We ran r²SCAN+rVV10 shifted to the HSE06 gap on CsCaI2Cl [P4/mmm] and found that its zero-frequency electronic refractive index is 1.79, its optical permittivity ε_opt is 3.21, its RI at 589 nm is 1.83, its static electronic birefringence is 0.045, its birefringence Δn at 589 nm is 0.053 and its Abbe number Vd is 29.
We ran r²SCAN+rVV10 shifted to the HSE06 gap on C8H16Br4S4Sn [Cmcm, no. 63] and found that its zero-frequency electronic refractive index is 1.95, its optical permittivity ε_opt is 3.80, its RI at 589 nm is 2.04, its static electronic birefringence is 0.146, its birefringence Δn at 589 nm is 0.184 and its optical absorption edge at 1 μm⁻¹ (direct transitions only) is 2.55 eV.
We ran r²SCAN+rVV10 shifted to the HSE06 gap on La2AgInTe5 [Cmc21] and found that its zero-frequency electronic refractive index is 3.41, its optical permittivity ε_opt is 11.7, its RI at 589 nm is 4.14, its static electronic birefringence is 0.136, its birefringence Δn at 589 nm is 0.209 and its optical absorption edge at 1 μm⁻¹ (direct transitions only) is 1.36 eV.
We ran r²SCAN shifted to the HSE06 gap on Li4RhNbO6 [C2, no. 5] and found that its zero-frequency electronic refractive index is 2.17, its optical permittivity ε_opt is 4.71, its RI at 589 nm is 2.24, its static electronic birefringence is 0.168, its birefringence Δn at 589 nm is 0.199 and its Abbe number Vd is 22.
When RbBeAs [C2/m, no. 12] is calculated with r²SCAN+rVV10 shifted to the HSE06 gap, the zero-frequency electronic refractive index is 2.40, the optical permittivity ε_opt is 5.74, the RI at 589 nm is 2.66, the static electronic birefringence is 0.484, the birefringence Δn at 589 nm is 0.740 and the optical absorption edge at 1 μm⁻¹ (direct transitions only) is 2.72 eV.
When CaEuBr4 [P2/m] is calculated with r²SCAN+rVV10 shifted to the HSE06 gap, the zero-frequency electronic refractive index is 1.74, the optical permittivity ε_opt is 3.04, the RI at 589 nm is 1.78, the static electronic birefringence is 0.054, the birefringence Δn at 589 nm is 0.067 and the Abbe number Vd is 26.
We ran r²SCAN shifted to the HSE06 gap on CsV2SbO8 [P-3, no. 147] and found that its zero-frequency electronic refractive index is 1.84, its optical permittivity ε_opt is 3.37, its RI at 589 nm is 1.88, its static electronic birefringence is 0.086, its birefringence Δn at 589 nm is 0.092 and its Abbe number Vd is 27.
When Cs6OBr4 [R-3c, no. 167] is calculated with r²SCAN+rVV10 shifted to the HSE06 gap, the zero-frequency electronic refractive index is 1.69, the optical permittivity ε_opt is 2.85, the RI at 589 nm is 1.72, the static electronic birefringence is 0.000, the birefringence Δn at 589 nm is 0.001 and the Abbe number Vd is 27.